DFT results

Calculations on the manganese iron aluminum carbide Mn2Fe4Al2C [#123] with r²SCAN yield a mean Bader atomic volume of manganese of 12.1 Å^3, a mean Bader atomic volume of iron of 13.3 Å^3, a mean Bader atomic volume of aluminum of 10.0 Å^3 and a mean Bader atomic volume of carbon of 9.7 Å^3.

With r²SCAN shifted to the HSE06 gap, we obtain for the scandium neptunium oxide Sc2NpO6 [#136] an ordinary refractive index at 589 nm of 2.16 and a refractive index along the c axis at 589 nm of 2.30.

Calculations on the yttrium magnesium aluminum germanide YMgAlGe2 [#156] with r²SCAN yield an electron-phonon coupling strength of 0.18, a relative contribution of the three lowest phonon branches to λ of 19 %, a superconducting transition temperature of 0.00 K, an anisotropic Tc of 0.00 K, a γ (with electron-phonon mass enhancement) of 2.3 mJ/(K² mol of formula units) and a N_↑(EF) + N_↓(EF) of 0.16 per eV per atom.

Calculations on Ba2CaCu2CdO6 [#123] with r²SCAN yield a mh (∥ ab) of 0.32 m_e.

Calculations on monolayer ZrSe3 on Pt(100) with r²SCAN+rVV10 with HSE06 band edges (remark: the sheet didn't stay whole; this method failed a lab check: a barrier's change between two contacts, against spectra) yield an n-SBH of 0.247 eV and a p-SBH of 0.977 eV.

With r²SCAN+rVV10, we obtain for the beryllium selenide BeSe [#164] an effective mass of electrons of 0.46 m_e.

Calculations on C26H22MnN12 [#2] with r²SCAN+rVV10 shifted to the HSE06 gap yield a refractive index n (λ → ∞) of 1.78, an ε_inf of 3.16, a RI at 589 nm of 1.82, a double refraction at long wavelengths of 0.273, a birefringence at 589 nm of 0.299 and a V-number of 24.

With HSE06, we obtain for the barium copper titanium sulfide BaCuTiS3 [#63] a computed E_gap of 1.80 eV.

Calculations on the cubic double perovskite Sr2AlNbO6 (110) surface with r²SCAN yield a specific surface energy of 1.46 J/m^2.

With GAM, we obtain for the palladium selenide Pd3Se4 [#12] (uniaxially strained by -1.5% along [100]) a D(E) averaged from about 0.2 eV below to about 0.2 eV above EF of 0.484 states/eV per atom.

With PET-OMat-S (machine-learned potential), we obtain for the Nb-Mn-Ru-Ir compound NbMnRuIr [#216] (biaxial ε∥ = +1%, (111) plane) a minimum optical phonon frequency ω_min at the Γ point (imaginary modes negative) of 153.3 cm^-1.

Calculations on the magnesium tin fluoride MgSnF6 [#225] with r²SCAN yield a formation enthalpy of -3.17 eV/atom.

With r²SCAN, we obtain for the Hf-Nb-Ga compound HfNbGa6 [#123] a mean Bader charge on hafnium atoms of 1.27 e, a mean Bader charge on niobium atoms of 0.71 e and a mean Bader charge on gallium atoms of -0.33 e.

Calculations on the Ta-Ir-Al compound Ta4Ir5Al [#47] with r²SCAN yield a real permittivity ε′ at 633 nm of 11 and an imaginary part of the relative permittivity at 633 nm of 19.

With r²SCAN+rVV10, we obtain for the silver gold indium sulfide AgAuIn2S4 [#121] (remark: has imaginary modes; may be too low, without LO-TO splitting) a maximum phonon wavenumber of 335 cm^-1.

With r²SCAN+rVV10, we obtain for Rb4OICl [#63] an electron effective mass for density of states calculations of 0.41 m_e, a NC (300 K) of 6.6e+18 cm⁻³, an energy offset of the second conduction band from the first of 1.37 eV, a valence-band hole effective mass of 1.5 m_e, a hole DOS effective mass of 5.7 m_e and an effective density of states at the valence band edge at 300 K of 3.4e+20 cm⁻³.